Computed values

Within r2SCAN, Sc3Co2 (space group P-3m1, No. 164) is found to have an absorptive part of the interband relative permittivity at 3 eV of 15 and an absorptive part of the interband relative permittivity at 5 eV of 7.8. Within r2SCAN, Y8Se3S4 (space group C2/m, No. 12) is found to have an absorptive part of the interband relative permittivity at 3 eV of 3.8 and an absorptive part of the interband relative permittivity at 5 eV of 4.2. Within r2SCAN, Ba2AuAl4Ge3 (space group P-4m2, No. 115) is found to have an absorptive part of the interband relative permittivity at 3 eV of 17 and an absorptive part of the interband relative permittivity at 5 eV of 6.5. Ag4Au2Sn3 (space group C2/m, No. 12) was studied in r2SCAN, where its absorptive part of the interband relative permittivity at 3 eV equals 11 and its absorptive part of the interband relative permittivity at 5 eV equals 4.1. Within r2SCAN, Hf2Zn3 (space group Cmcm, No. 63) is found to have an absorptive part of the interband relative permittivity at 0.5 eV of 61, an absorptive part of the interband relative permittivity at 0.75 eV of 40, an absorptive part of the interband relative permittivity at 1 eV of 25, an absorptive part of the interband relative permittivity at 1.25 eV of 17, an absorptive part of the interband relative permittivity at 1.5 eV of 17 and an absorptive part of the interband relative permittivity at 2 eV of 12. VCo4Pt (space group P6/mmm, No. 191) was studied in r2SCAN, where its absorptive part of the interband relative permittivity at 0.5 eV equals 74, its absorptive part of the interband relative permittivity at 0.75 eV equals 46, its absorptive part of the interband relative permittivity at 1 eV equals 36, its absorptive part of the interband relative permittivity at 1.25 eV equals 32, its absorptive part of the interband relative permittivity at 1.5 eV equals 36 and its absorptive part of the interband relative permittivity at 2 eV equals 30. Within r2SCAN, AcNiZn (space group P-6m2, No. 187) is found to have an absorptive part of the interband relative permittivity at 3 eV of 8.0 and an absorptive part of the interband relative permittivity at 5 eV of 3.5. Ba2Mg6AgGa (space group R-3m, No. 166) was studied in r2SCAN, where its absorptive part of the interband relative permittivity at 3 eV equals 7.8 and its absorptive part of the interband relative permittivity at 5 eV equals 2.2. Within r2SCAN, ScCu2Ge2 (space group I4/mmm, No. 139) is found to have an absorptive part of the interband relative permittivity at 3 eV of 11 and an absorptive part of the interband relative permittivity at 5 eV of 9.2. Within r2SCAN, Zr2MoAl3 (space group R-3m) is found to have an absorptive part of the interband relative permittivity at 0.5 eV of 63, an absorptive part of the interband relative permittivity at 0.75 eV of 60, an absorptive part of the interband relative permittivity at 1 eV of 34, an absorptive part of the interband relative permittivity at 1.25 eV of 31, an absorptive part of the interband relative permittivity at 1.5 eV of 24 and an absorptive part of the interband relative permittivity at 2 eV of 19. CuIn2AsS2 (space group I-4m2, No. 119) was studied in r2SCAN, where its absorptive part of the interband relative permittivity at 0.5 eV equals 3.1, its absorptive part of the interband relative permittivity at 0.75 eV equals 2.7, its absorptive part of the interband relative permittivity at 1 eV equals 2.5, its absorptive part of the interband relative permittivity at 1.25 eV equals 3.2, its absorptive part of the interband relative permittivity at 1.5 eV equals 4.4 and its absorptive part of the interband relative permittivity at 2 eV equals 2.9. TiNiAuAl (space group F-43m, No. 216) was studied in r2SCAN, where its absorptive part of the interband relative permittivity at 0.5 eV equals 33, its absorptive part of the interband relative permittivity at 0.75 eV equals 36, its absorptive part of the interband relative permittivity at 1 eV equals 30, its absorptive part of the interband relative permittivity at 1.25 eV equals 16, its absorptive part of the interband relative permittivity at 1.5 eV equals 12 and its absorptive part of the interband relative permittivity at 2 eV equals 14.